r2SCAN+U predicts that orthorhombic NiMgSiO<sub>4</sub> (space group Pnma) has a root-mean-square displacement of Mg along one axis at 0 K of 0.049 Å, a root-mean-square displacement of Ni along one axis at 0 K of 0.039 Å, a root-mean-square displacement of Si along one axis at 0 K of 0.040 Å and a root-mean-square displacement of O along one axis at 0 K of 0.052 Å. r2SCAN predicts that monoclinic MgSeO<sub>3</sub>·2H<sub>2</sub>O (space group P2<sub>1</sub>/c) has a root-mean-square displacement of Mg along one axis at 0 K of 0.053 Å, a root-mean-square displacement of H along one axis at 0 K of 0.137 Å, a root-mean-square displacement of Se along one axis at 0 K of 0.039 Å and a root-mean-square displacement of O along one axis at 0 K of 0.065 Å. r2SCAN+U predicts that tetragonal MoTaMnO<sub>6</sub> (space group P4<sub>2</sub>nm) has a root-mean-square displacement of Mn along one axis at 0 K of 0.043 Å, a root-mean-square displacement of Ta along one axis at 0 K of 0.030 Å, a root-mean-square displacement of Mo along one axis at 0 K of 0.032 Å and a root-mean-square displacement of O along one axis at 0 K of 0.055 Å. r2SCAN+U+rVV10 predicts that monoclinic CrLiBr<sub>4</sub> (space group P2/m) has a root-mean-square displacement of Li along one axis at 0 K of 0.101 Å, a root-mean-square displacement of Cr along one axis at 0 K of 0.044 Å and a root-mean-square displacement of Br along one axis at 0 K of 0.047 Å. r2SCAN+U gives nickelaustinite (CaNiAsO<sub>5</sub>H) a root-mean-square displacement of Ca along one axis at 0 K of 0.050 Å, a root-mean-square displacement of Ni along one axis at 0 K of 0.040 Å, a root-mean-square displacement of H along one axis at 0 K of 0.124 Å, a root-mean-square displacement of As along one axis at 0 K of 0.034 Å and a root-mean-square displacement of O along one axis at 0 K of 0.057 Å. r2SCAN gives IrSbTe (space group P213) a root-mean-square displacement of Ir along one axis at 0 K of 0.027 Å, a root-mean-square displacement of Sb along one axis at 0 K of 0.031 Å and a root-mean-square displacement of Te along one axis at 0 K of 0.031 Å. r2SCAN gives KF (space group Pm-3m) a root-mean-square displacement of K along one axis at 0 K of 0.061 Å and a root-mean-square displacement of F along one axis at 0 K of 0.072 Å. r2SCAN+rVV10 predicts that cubic ordered FrBr<sub>0.75</sub>Cl<sub>0.25</sub> (space group Pm-3m) has a root-mean-square displacement of Fr along one axis at 0 K of 0.049 Å, a root-mean-square displacement of Br along one axis at 0 K of 0.061 Å and a root-mean-square displacement of Cl along one axis at 0 K of 0.078 Å. r2SCAN+rVV10 predicts that hexagonal ZnBaOTe (space group P6<sub>3</sub>mc) has a root-mean-square displacement of Ba along one axis at 0 K of 0.041 Å, a root-mean-square displacement of Zn along one axis at 0 K of 0.049 Å, a root-mean-square displacement of O along one axis at 0 K of 0.062 Å and a root-mean-square displacement of Te along one axis at 0 K of 0.041 Å. r2SCAN gives monoclinic neodymium monosilicate (space group P2<sub>1</sub>/c) a root-mean-square displacement of Nd along one axis at 0 K of 0.032 Å, a root-mean-square displacement of Si along one axis at 0 K of 0.040 Å and a root-mean-square displacement of O along one axis at 0 K of 0.057 Å. r2SCAN predicts that hexagonal MnSr<sub>3</sub>N<sub>3</sub> (space group P6<sub>3</sub>/m) has a root-mean-square displacement of Sr along one axis at 0 K of 0.042 Å, a root-mean-square displacement of Mn along one axis at 0 K of 0.040 Å and a root-mean-square displacement of N along one axis at 0 K of 0.063 Å. r2SCAN gives hexagonal CrPt<sub>3</sub>O<sub>8</sub> (space group P6<sub>3</sub>mc) a root-mean-square displacement of Pt along one axis at 0 K of 0.025 Å, a root-mean-square displacement of Cr along one axis at 0 K of 0.036 Å and a root-mean-square displacement of O along one axis at 0 K of 0.050 Å. r2SCAN predicts that γ-magnesium orthosilicate has a root-mean-square displacement of Mg along one axis at 0 K of 0.047 Å, a root-mean-square displacement of Si along one axis at 0 K of 0.038 Å and a root-mean-square displacement of O along one axis at 0 K of 0.049 Å. r2SCAN gives gadolinium zirconate pyrochlore a root-mean-square displacement of Gd along one axis at 0 K of 0.037 Å, a root-mean-square displacement of Zr along one axis at 0 K of 0.033 Å and a root-mean-square displacement of O along one axis at 0 K of 0.058 Å. r2SCAN gives tetragonal Pt<sub>2</sub>ErSi<sub>2</sub> (space group P4/nmm) a root-mean-square displacement of Er along one axis at 0 K of 0.034 Å, a root-mean-square displacement of Pt along one axis at 0 K of 0.032 Å and a root-mean-square displacement of Si along one axis at 0 K of 0.047 Å. r2SCAN+U gives monoclinic NiCa<sub>2</sub>TeO<sub>6</sub> (space group P2<sub>1</sub>/c) a root-mean-square displacement of Ca along one axis at 0 K of 0.047 Å, a root-mean-square displacement of Ni along one axis at 0 K of 0.039 Å, a root-mean-square displacement of Te along one axis at 0 K of 0.028 Å and a root-mean-square displacement of O along one axis at 0 K of 0.056 Å.